Computed values

Formula, Space group, Functional, Remark, M_tot [μB per formula unit]
VMoSe4, "P-6m2, hexagonal", HSE06, -, 1.00
BaCu, "P63/mmc, hexagonal", r²SCAN+rVV10, -, 0.00
Hf9Mo3CrAs, "P63/mmc, hexagonal", PBE, -, 0.00
ZrTiN2, "P-6m2, hexagonal", PBE, another spin order may be lower, 0.57
hexagonal yttrium trihydroxide, "P63/m, hexagonal", r²SCAN+rVV10, -, 0.00
Mg2Pd5HgTl2, R-3m, r2SCAN, -, 0.00
Lu2Mg7, "R3m, rhombohedral", r2SCAN, -, 0.00
CeScSe3, "Cmcm, orthorhombic", r2SCAN, -, 1.0
BaIrSi, "P213, cubic", r2SCAN, -, 0.00
Ga2MoO6, "P42/mnm, tetragonal", r²SCAN+rVV10, -, 0.00
vanadium(III) oxyfluoride, "P41212, tetragonal", r2SCAN, -, 2.00
cobaltic fluoride, "P-1, triclinic", r²SCAN+U, -, 0.00
manganese(III) bromide, "R3, rhombohedral", r²SCAN+rVV10, -, 4.0
KLaCo3Ge3, P4/nmm, r²SCAN+rVV10, -, 0.00
ThMo2, Fd-3m, r2SCAN, -, 0.00
Ag2Rh3Zn, "P4/mmm, tetragonal", v2-sregTM, another spin order may be lower, 1.24